First-principles data

Q: What does r²SCAN+rVV10 give for C$_{14}$H$_{14}$S$_2$ (P2$_1$, no. 4)?
A: The distance between the nearest carbon and hydrogen atoms is 1.08 Å, the shortest C–C distance is 1.39 Å and the distance between the nearest carbon and sulfur atoms is 1.78 Å.

Task: estimate the DFT (r2SCAN) result for Rh$_2$InTe (P2$_1$/c, no. 14).
Answer: distance between the nearest rhodium and tellurium atoms 2.58 Å and distance between the nearest rhodium and indium atoms 2.67 Å

Task: estimate the r²SCAN+rVV10 result for C$_{10}$H$_{16}$Ag$_2$I$_4$N$_4$ (P$\bar{1}$, no. 2).
Answer: distance between the nearest carbon and hydrogen atoms 1.08 Å, distance between the nearest carbon and nitrogen atoms 1.33 Å, distance between the nearest hydrogen and iodine atoms 2.73 Å and distance between the nearest silver and iodine atoms 2.86 Å

Q: What does DFT (r2SCAN) give for Sb$_2$(PO$_4$)$_3$ (R$\bar{3}$, no. 148)?
A: The distance between the nearest phosphorus and oxygen atoms is 1.52 Å and the distance between the nearest antimony and oxygen atoms is 1.95 Å.

Q: What does DFT (r2SCAN) give for Pt$_2$GaSn (P$\bar{6}$m2, no. 187)?
A: The distance between the nearest platinum and gallium atoms is 2.65 Å, the shortest Pt–Pt distance is 2.65 Å and the distance between the nearest platinum and tin atoms is 2.69 Å.

Q: What does DFT (r2SCAN) give for TiPt$_{12}$In$_3$ (P4/mmm, no. 123)?
A: The shortest Pt–Pt distance is 2.74 Å, the distance between the nearest titanium and platinum atoms is 2.74 Å and the distance between the nearest platinum and indium atoms is 2.82 Å.

Task: estimate the DFT (r2SCAN) result for Li$_3$Tb$_2$YSe$_6$ (C2/m, no. 12).
Answer: distance between the nearest lithium and selenium atoms 2.84 Å, distance between the nearest yttrium and selenium atoms 2.86 Å and distance between the nearest terbium and selenium atoms 2.87 Å

Task: estimate the DFT (r2SCAN) result for Sc$_2$Ru$_3$Ga (R$\bar{3}$m, no. 166).
Answer: distance between the nearest ruthenium and gallium atoms 2.56 Å and distance between the nearest scandium and ruthenium atoms 3.00 Å

Task: estimate the DFT (r2SCAN) result for Mg$_2$AuGa$_3$ (Pmm2, no. 25).
Answer: shortest Ga–Ga distance 2.48 Å, distance between the nearest gold and gallium atoms 2.54 Å, distance between the nearest magnesium and gold atoms 2.89 Å and distance between the nearest magnesium and gallium atoms 2.93 Å

Q: What does DFT (r2SCAN) give for NbRh5 (Cmmm)?
A: The distance between the nearest niobium and rhodium atoms is 2.68 Å and the shortest Rh–Rh distance is 2.69 Å.

Q: What does r²SCAN+rVV10 give for C$_6$H$_{18}$Cl$_4$CoN$_2$ (P$\bar{1}$, no. 2)?
A: The distance between the nearest nitrogen and hydrogen atoms is 1.03 Å, the distance between the nearest hydrogen and carbon atoms is 1.09 Å, the distance between the nearest hydrogen and chlorine atoms is 2.16 Å and the distance between the nearest cobalt and chlorine atoms is 2.25 Å.

Q: What does r²SCAN+rVV10 give for Cs$_4$AuHCl$_2$ (P2/m, no. 10)?
A: The distance between the nearest cesium and hydrogen atoms is 3.35 Å, the distance between the nearest cesium and chlorine atoms is 3.39 Å and the distance between the nearest cesium and gold atoms is 3.49 Å.

Q: What does DFT (r2SCAN) give for BaCaRhIn$_2$ (P4/mmm, no. 123)?
A: The distance between the nearest rhodium and indium atoms is 2.64 Å, the distance between the nearest calcium and rhodium atoms is 2.65 Å and the distance between the nearest barium and calcium atoms is 3.73 Å.

Q: What does r²SCAN+rVV10 give for KGaThBr$_6$ (P$\bar{3}$1c, no. 163)?
A: The distance between the nearest thorium and bromine atoms is 2.84 Å, the distance between the nearest gallium and bromine atoms is 3.07 Å and the distance between the nearest potassium and bromine atoms is 3.25 Å.

Task: estimate the DFT (r2SCAN) result for YRuSb (Pnma, no. 62).
Answer: distance between the nearest ruthenium and antimony atoms 2.66 Å and distance between the nearest yttrium and ruthenium atoms 2.98 Å

Q: What does r²SCAN+rVV10 give for Cs$_3$Gd$_2$Cl$_9$ (R$\bar{3}$c, no. 167)?
A: The distance between the nearest gadolinium and chlorine atoms is 2.58 Å and the distance between the nearest cesium and chlorine atoms is 3.62 Å.

Q: What does DFT (r2SCAN) give for Nb9Pt4Ga (I4/mcm)?
A: The shortest Ga–Ga distance is 2.61 Å, the shortest Nb–Nb distance is 2.61 Å and the shortest Pt–Pt distance is 2.61 Å.

Task: estimate the DFT (r2SCAN) result for LiPbRhF6 (P-31c).
Answer: distance between the nearest rhodium and fluorine atoms 1.98 Å, distance between the nearest lithium and fluorine atoms 2.04 Å and distance between the nearest lead and fluorine atoms 2.46 Å

Task: estimate the r²SCAN+U result for SrCoO3 (R-3m).
Answer: distance between the nearest cobalt and oxygen atoms 1.91 Å and distance between the nearest strontium and oxygen atoms 2.70 Å

Q: What does DFT (r2SCAN) give for Y$_4$Co$_3$Cu (Pmm2, no. 25)?
A: The shortest Co–Co distance is 2.25 Å, the distance between the nearest cobalt and copper atoms is 2.42 Å, the distance between the nearest yttrium and cobalt atoms is 2.86 Å and the distance between the nearest yttrium and copper atoms is 2.93 Å.

Q: What does r²SCAN+rVV10 give for 2H-TaTe2 (P63/mmc)?
A: The distance between the nearest tantalum and tellurium atoms is 2.80 Å.

Q: What does r²SCAN+rVV10 give for PrLa3K4S8 (R-3m)?
A: The distance between the nearest praseodymium and sulfur atoms is 2.89 Å, the distance between the nearest lanthanum and sulfur atoms is 2.90 Å and the distance between the nearest potassium and sulfur atoms is 3.22 Å.

Task: estimate the DFT (r2SCAN) result for LiTaCoGa (F$\bar{4}$3m, no. 216).
Answer: distance between the nearest lithium and gallium atoms 2.54 Å, distance between the nearest lithium and tantalum atoms 2.54 Å and distance between the nearest tantalum and cobalt atoms 2.54 Å

Q: What does DFT (r2SCAN) give for ZrZn (Pm$\bar{3}$m, no. 221)?
A: The distance between the nearest zirconium and zinc atoms is 2.88 Å.

Q: What does r²SCAN+rVV10 give for K$_2$PbPuTe$_4$ (P2/m, no. 10)?
A: The distance between the nearest plutonium and tellurium atoms is 3.04 Å, the distance between the nearest lead and tellurium atoms is 3.22 Å and the distance between the nearest potassium and tellurium atoms is 3.44 Å.

Task: estimate the DFT (r2SCAN) result for BeSeO$_3$ (Pbca, no. 61).
Answer: distance between the nearest beryllium and oxygen atoms 1.59 Å and distance between the nearest selenium and oxygen atoms 1.68 Å

Q: What does r²SCAN+U give for Mg$_{30}$CoCrO$_{32}$ (P4/mmm, no. 123)?
A: The distance between the nearest chromium and oxygen atoms is 1.97 Å, the distance between the nearest magnesium and oxygen atoms is 2.01 Å and the distance between the nearest cobalt and oxygen atoms is 2.19 Å.

Task: estimate the r²SCAN+rVV10 result for In$_3$SbS$_6$ (P2$_1$/m, no. 11).
Answer: distance between the nearest indium and sulfur atoms 2.48 Å and distance between the nearest antimony and sulfur atoms 2.52 Å

Q: What does DFT (r2SCAN) give for LaRh2As2 (I4/mmm)?
A: The distance between the nearest rhodium and arsenic atoms is 2.46 Å and the distance between the nearest lanthanum and arsenic atoms is 3.24 Å.

Task: estimate the r²SCAN+U result for Ba$_4$YPu$_3$O$_{12}$ (P$\bar{1}$, no. 2).
Answer: distance between the nearest plutonium and oxygen atoms 2.12 Å, distance between the nearest yttrium and oxygen atoms 2.25 Å and distance between the nearest barium and oxygen atoms 2.79 Å

Task: estimate the DFT (r2SCAN) result for Rb2Cu3F8 (C2/m).
Answer: distance between the nearest copper and fluorine atoms 1.88 Å and distance between the nearest rubidium and fluorine atoms 2.70 Å

Task: estimate the DFT (r2SCAN) result for Hf$_3$RhC (Cmcm, no. 63).
Answer: distance between the nearest hafnium and carbon atoms 2.28 Å and distance between the nearest hafnium and rhodium atoms 2.73 Å